DFT results

Crystal; Space group; Theory; Average DOS within approximately ±0.2 eV of the Fermi level [states/eV per atom]
TiNiGe; P4/nmm; MS-PBEl; 0.478